formula & space group & case & functional & remark & result \\
\hline
B$_5$P$_2$AsSb$_2$ & Imm2 & - & vdW-DF & - & hole effective mass (harmonic mean over directions) 0.249 mₑ \\
As$_3$InS$_6$ & Cmc2$_1$ & - & PBEsol & - & hole effective mass (harmonic mean over directions) 0.904 mₑ \\
Mg3ZnSeSTe2 & Pmm2 & 1 + 1 superlattice & r2SCAN & - & hole effective mass (harmonic mean over directions) 0.599 mₑ \\
KRhSe2 & R-3m & +1% uniaxial strain along [0001] & r2SCAN & - & hole effective mass (harmonic mean over directions) 1.259 mₑ; strain energy per atom 0.361 meV atom⁻¹; σ (uniaxial, tension positive) 0.581 GPa \\
Mg4SSe3 & Amm2 & +3.6% biaxial strain in the (001) plane & PBEsol & - & hole effective mass (harmonic mean over directions) 0.546 mₑ; strain energy per atom 7.362 meV atom⁻¹; mean biaxial stress (tension positive) 1.233 GPa \\
K2CdGeS4 & I-4 & - & PBEsol & - & hole effective mass (harmonic mean over directions) 0.876 mₑ; single-crystal elastic constant C11 63.02 GPa; single-crystal elastic constant C12 22.29 GPa; single-crystal elastic constant C13 21.40 GPa; single-crystal elastic constant C33 24.05 GPa \\
GaAgP$_2$SeS$_5$ & P1 & - & rev-vdW-DF2 & doubtful & hole effective mass (harmonic mean over directions) 0.763 mₑ \\
Pb$_2$ZnMg$_3$S$_4$Se$_2$ & P1 & on the lattice of Mg3ZnCd2S4Se2 & PBEsol+U & - & hole effective mass (harmonic mean over directions) 0.927 mₑ \\
Sn$_2$Ir$_2$SeS & Pc & 2 + 2 superlattice & r2SCAN & doubtful & hole effective mass (harmonic mean over directions) 0.334 mₑ \\
Sn$_2$TeS$_6$ & P$\bar{3}$1m & - & LDA & - & hole effective mass (harmonic mean over directions) 0.562 mₑ \\
diarsenic trioxide & R3m & -2% uniaxial strain along [1-100] & r²SCAN+D3(BJ) & - & hole effective mass (harmonic mean over directions) 1.138 mₑ; strain energy per atom 2.978 meV atom⁻¹; σ (uniaxial, tension positive) -2.621 GPa \\
boron monoselenide & Fmm2 & - & mTASK & - & hole effective mass (harmonic mean over directions) 0.785 mₑ; 50th-percentile optical transition energy 7.570 eV \\
Sn$_2$Cs$_2$Br$_5$I & Amm2 & - & PBEsol & - & hole effective mass (harmonic mean over directions) 0.053 mₑ; highest phonon frequency at q = 0 for the cell used in the calculation 144.6 cm⁻¹ \\
NbSeSH & R3m & 1 + 1 superlattice & SCAN+rVV10 & - & hole effective mass (harmonic mean over directions) 0.846 mₑ \\
Cd2HgZnS4 & Cm & - & PBEsol & - & hole effective mass (harmonic mean over directions) 0.220 mₑ \\
Zn$_2$Cd$_2$SSe$_3$ & P3m1 & - & r2SCAN & - & hole effective mass (harmonic mean over directions) 0.364 mₑ; VRH shear modulus G 20.62 GPa; Hill Young's modulus E$_H$ 55.46 GPa; single-crystal elastic constant C11 86.63 GPa; single-crystal elastic constant C12 46.01 GPa \\
ZrAl$_2$CaO$_6$ & P4/mmm & - & mBJ & - & hole effective mass (harmonic mean over directions) 0.926 mₑ \\
Mn$_2$PbCl$_6$ & P$\bar{3}$1m & - & PBEsol & doubtful & hole effective mass (harmonic mean over directions) 1.213 mₑ \\
GaYO$_3$ & P4mm & - & MS2 & doubtful & hole effective mass (harmonic mean over directions) 0.948 mₑ \\
sulphur & P3$_2$21 & - & LDA & doubtful: it relaxed to a cell whose proportions differ from the given one's by over 8% & hole effective mass (harmonic mean over directions) 1.358 mₑ \\
HgZn2Te3 & P3m1 & - & GLLB-SC & - & hole effective mass (harmonic mean over directions) 0.117 mₑ \\
Zn3NF3 & Pm-3m & - & TASK & - & hole effective mass (harmonic mean over directions) 0.762 mₑ \\
PbSn$_3$S$_2$Se$_2$ & C2/m & - & AK13 & doubtful & hole effective mass (harmonic mean over directions) 0.105 mₑ \\
C$_4$H$_{24}$Cl$_2$N$_8$NiO$_8$Se$_4$ & P$\bar{1}$ & on the lattice of C4H24Cl2N8NiO8S4 & r²SCAN+rVV10 & - & hole effective mass (harmonic mean over directions) 2.410 mₑ; largest on-site spin moment 1.578 Bohr magnetons \\
SnMg$_2$Te$_4$ & I$\bar{4}$2m & - & WC & - & hole effective mass (harmonic mean over directions) 0.559 mₑ \\
Mo$_2$WSe$_6$ & P$\bar{6}$m2 & -3% biaxial strain in the (0001) plane & rev-vdW-DF2 & - & hole effective mass (harmonic mean over directions) 0.763 mₑ; strain energy per atom 27.11 meV atom⁻¹; mean biaxial stress (tension positive) -7.075 GPa \\
Al$_2$InPAs$_2$ & I$\bar{4}$m2 & - & PBEsol & - & hole effective mass (harmonic mean over directions) 0.202 mₑ; VRH shear modulus G 35.75 GPa; Hill Young's modulus E$_H$ 91.82 GPa; single-crystal elastic constant C11 127.6 GPa; single-crystal elastic constant C12 32.34 GPa \\
ScGeTe$_3$ & P$\bar{3}$1m & - & SCAN+rVV10 & - & hole effective mass (harmonic mean over directions) 0.263 mₑ \\
tungstic oxide & P$\bar{4}$2$_1$m & - & optB88-vdW & doubtful & hole effective mass (harmonic mean over directions) 1.681 mₑ \\
ZnCaRb$_2$F$_6$ & Fm$\bar{3}$m & - & rev-vdW-DF2 & - & hole effective mass (harmonic mean over directions) 2.048 mₑ \\
AlSiO3 & P-31m & +1.5% biaxial strain in the (0001) plane, other dimensions held & PBEsol & - & hole effective mass (harmonic mean over directions) 0.806 mₑ; strain energy per atom 6.267 meV atom⁻¹; mean biaxial stress (tension positive) 6.414 GPa \\
Al$_4$GaP$_2$As$_3$ & Imm2 & - & vdW-DF-cx & - & hole effective mass (harmonic mean over directions) 0.272 mₑ \\